At the r2SCAN+rVV10 level, ScBiGe₂Te₆ (R3) shows a formation enthalpy of -0.48 eV/atom.